Computed values

| crystal | space group | theory | result |
|---|---|---|---|
| orthorhombic Pd₃In | Pmmn | r²SCAN-L | cell volume V 131.0 Å³; number of atoms in the cell 8 |
| CuAu3S2 | C2/m | r2SCAN | cell volume V (Z = 2) 266.5 Å³ |
| tetragonal PdAuSn₄ | P4/mmm | MS-B86bl | unit cell volume (Z = 1) 142.7 Å³; volume per atom 23.78 Å³ |
| orthorhombic BaPd₂Al₅ | Immm | r2SCAN | unit cell volume 317.5 Å³; number of formula units Z 2 |